| Formula | Space group | System | Functional | Remark | Result |
|---|---|---|---|---|---|
| Tl<sub>3</sub>BrF<sub>2</sub> | P2<sub>1</sub>/m, No. 11 | - | r2SCAN+rVV10 | - | distance to the convex hull 22 meV/atom; E<sub>coh</sub> 3.27 eV/atom; mass per unit volume 7.87 g/cm^3; E<sub>form</sub> (SOC) -1.471 eV/atom |
| 4H-SiC | P63mc | Sc on Si's site next to Si on C's site | hybrid DFT (HSE06) | Sc_Si–Si_C(+4) may not be converged; shallow levels aren't counted | most positive stable net charge 4 e |
| Zr2Cu2Si2AsP | P4mm | - | r2SCAN-L | - | DOS within ~0.2 eV of E<sub>F</sub> 0.174 states/eV per atom |
| C₁₂H₈AgN₃O₅ | #2 | - | r2SCAN+rVV10 | - | Ag-site V<sub>zz</sub> 11.8 ×10²¹ V/m²; silver electric field gradient (EFG) asymmetry parameter 0.82 |
| Zr<sub>6</sub>Sn<sub>2</sub>O | Fm-3m, No. 225 | - | PET-OMat-S (machine-learned potential) | - | minimum optical phonon frequency ω<sub>min</sub> at the Γ point (imaginary modes negative) 83.03 cm⁻¹ |
| Ca₂MnH₆ | Fm-3m | - | DFT (r2SCAN) | - | dE_g/dP 2.9 meV/GPa; calculated hydrostatic deformation potential of the gap (dE_g/dlnV) -0.17 eV; calculated derivative of the smallest direct gap with respect to ln V -0.17 eV; slope of ln(magnetic moment) vs. ln(volume) 0.24; bulk modulus 60.2 GPa |
| KMo<sub>2</sub>(PO<sub>4</sub>)<sub>3</sub> | C2, No. 5 | - | r2SCAN+U | - | highest magnetic moment on any atom 1.11 μB; magnetization 0.00 T; FM stabilisation energy against the most favourable competing order -3 meV per magnetic atom |
| SiC<sub>2</sub>N<sub>4</sub> | Pn-3m, No. 224 | biaxially strained by +3.6% in the (111) plane | G0W0+BSE | - | lowest direct exciton binding energy 1.999 eV |
| (SF<sub>3</sub>)(BF<sub>4</sub>) | Pnma, No. 62 | (102) slab | r2SCAN+rVV10 | - | surface energy γ 0.15 J m⁻² |
| MnPd<sub>8</sub>Pt<sub>2</sub> | C2/m, No. 12 | - | DFT (r2SCAN) | - | magnetization 0.50 T; degree of spin polarisation at the Fermi energy -35 % |
| delta-Ti<sub>3</sub>Hg (110) | - | top layer a half layer of TiHg, then 2 Ti | DFT (r2SCAN) | - | Δz of surface Ti (positive away from the slab center) -0.26 Å; Δz of surface Hg (positive away from the slab center) -0.13 Å |
| Li<sub>5</sub>SbO<sub>5</sub> | C2/m, No. 12 | - | DFT (r2SCAN) | - | ΔE<sub>f</sub> -2.04 eV/atom |
| Sc2MgHg | Fm-3m | (110) surface | r2SCAN+rVV10 | - | E<sub>vac</sub> − E<sub>F</sub> 4.00 eV |
| Na<sub>2</sub>BeF<sub>4</sub> | P2<sub>1</sub>/c, No. 14 | 300 K | DFT (r2SCAN) | - | a-axis lattice thermal conductivity of a single 100 nm grain 1.4 W/m·K; κ<sub>L</sub> along b in a single 100 nm grain 1.1 W/m·K; intragrain lattice thermal conductivity along c for a grain size of 100 nm 1.3 W/m·K |
| TiIrGa2 | Cmcm | - | DFT (r2SCAN) | - | Ti-site V<sub>zz</sub> -4.15 ×10²¹ V/m²; titanium electric field gradient (EFG) asymmetry parameter 0.62; magnitude of the Ti quadrupole coupling constant 24.8 MHz; highest zero-field quadrupole resonance frequency of the Ti nuclei 5.10 MHz; Ga-site V<sub>zz</sub> 3.57 ×10²¹ V/m²; gallium electric field gradient (EFG) asymmetry parameter 0.28 |
| HfSe | I4<sub>1</sub>md, No. 109 | hafnium-site lead (Pb<sub>Hf</sub>), 1 out of 18 | DFT (PBEsol) | - | substitution energy E<sub>sub</sub> 3.73 eV |
| alpha-Al2O3 | R-3c | S on O's site | r2SCAN with HSE06 band edges | further charges may be stable | E(+4/+2) - E<sub>VBM</sub> 1.16 eV; E<sub>CBM</sub> - E(+4/+2) 6.93 eV; E(+2/+1) - E<sub>VBM</sub> 1.66 eV; E<sub>CBM</sub> - E(+2/+1) 6.44 eV; E(+1/0) - E<sub>VBM</sub> 2.00 eV; E<sub>CBM</sub> - E(+1/0) 6.09 eV |
| Li<sub>2</sub>PbThS<sub>4</sub> | P2/m, No. 10 | - | r2SCAN shifted to the HSE06 gap | - | long-wavelength index of refraction 2.55; electronic dielectric constant 6.49; refractive index at 589 nm 2.73; Δn (long-wavelength limit) 0.171; birefringence at 589 nm 0.213; energy at which direct absorption first reaches 1 per micrometre 3.18 eV |
| Ba<sub>2</sub>Zn<sub>2</sub>B<sub>6</sub>O<sub>13</sub> | P-1, No. 2 | - | DFT (r2SCAN) | - | conduction-band Fröhlich electron–phonon coupling constant 3.83; electron-polaron binding energy E<sub>b</sub> 170 meV; effective mass of the electron polaron 1.5 m_0; effective longitudinal optical phonon frequency 41 meV |
| monoclinic Sr<sub>2</sub>CaWO<sub>6</sub> | - | oxygen-site fluorine (F<sub>O</sub>), Wyckoff 4e, fractional coordinates (0.27, 0.73, 0.45), defect formation energy minimized over allowed chemical potentials | r2SCAN with HSE06 band edges | further charges may be stable | E<sub>f</sub>(q = +1, E<sub>F</sub> = E<sub>VBM</sub>) -3.02 eV; E<sub>f</sub>(q = 0, E<sub>F</sub> = E<sub>VBM</sub>) 0.72 eV |
| trigonal SiO<sub>2</sub>(10-10) on monoclinic BiVO<sub>4</sub>(010) | - | - | r2SCAN+rVV10 | - | minimum atom–atom distance between film and substrate 1.64 Å |
| ZrMoAl<sub>6</sub> | P4/mmm, No. 123 | - | DFT (r2SCAN) | - | average atomic basin volume of zirconium from Bader analysis 16.1 Å3; average atomic basin volume of molybdenum from Bader analysis 26.1 Å3; average atomic basin volume of aluminum from Bader analysis 14.3 Å3 |
| Bi<sub>2</sub>P<sub>4</sub>O<sub>13</sub> | C2/c, No. 15 | - | DFT (r2SCAN) | - | electronic dielectric constant 3.10; ionic part of the relative permittivity 10.4; RI 1.76; birefringence Δn 0.063; sub-bandgap reflectance 0.076; electronic polarizability 26.1 Å³ per formula unit |
| Pt<sub>4</sub>Cu<sub>3</sub>Ge | I4/mmm, No. 139 | - | DFT (r2SCAN) | - | 400–700 nm absorption cross section per volume of a sphere in water in the small-particle limit 16 μm²/μm³; 700–1350 nm absorption cross section per volume of a sphere in water in the small-particle limit 5.4 μm²/μm³ |
| MgPd<sub>2</sub>Sn<sub>2</sub> | Pmmn, No. 59 | - | DFT (r2SCAN) | - | elastic constant C<sub>44</sub> 40.9 GPa; elastic constant C<sub>55</sub> 42.6 GPa; elastic constant C<sub>66</sub> 26.4 GPa |
| Rh<sub>5</sub>IrGa<sub>6</sub> | Immm, No. 71 | 193Ir Mössbauer spectrum | DFT (r2SCAN) | - | isomer shift at Ir nuclei with respect to a metallic Ir absorber -1.13 mm/s |
| NbZnAl | Amm2, No. 38 | - | DFT (r2SCAN) | - | perceptual lightness L* 79; CIELAB red-green coordinate a* -2; yellowness (b*) 4; metric chroma C*<sub>ab</sub> 4 |
| Pd<sub>8</sub>Bi<sub>2</sub>Sb | Immm, No. 71 | - | DFT (r2SCAN) | - | bare intraband plasma frequency ħω_p 4.56 eV; minimum Drude plasma frequency over polarization directions 3.80 eV; position of the lowest plasmon resonance 12.98 eV; LSPR quality factor −ε′/ε″ (λ = 633 nm) 0.35; α<sub>s</sub> (opaque sample) 37 %; daylight transmission at 10 nm thickness 26 % |
| Cs₂Na₂USe₄ | C2/m | - | r2SCAN+rVV10 | - | average QTAIM charge of Cs 0.78 e; average QTAIM charge of Na 0.81 e; average QTAIM charge of U 2.00 e; average QTAIM charge of Se -1.29 e |
| Fe<sub>4</sub>GeP<sub>3</sub> | Pm, No. 6 | - | DFT (r2SCAN) | - | mass per unit volume 6.79 g/cm^3; formation energy with respect to competing phases 51 meV/atom; E<sub>coh</sub> 4.39 eV/atom; N(E<sub>F</sub>) 0.40 per eV per atom |
| amorphous La53Al31Ti16 oxide | - | - | r2SCAN+rVV10 | a learned potential made the glass | specific heat capacity in the harmonic approximation at 500 K 0.500 kJ/(kg K); specific heat capacity in the harmonic approximation at 600 K 0.516 kJ/(kg K) |
| ZrSiSe/ML h-BN junction | - | - | r2SCAN+rVV10 | - | rigid work of separation 0.270 J m⁻²; interlayer spacing at the contact 3.459 Å; contact work function 4.900 eV; vacuum level with the sheet relative to that without it -0.177 eV |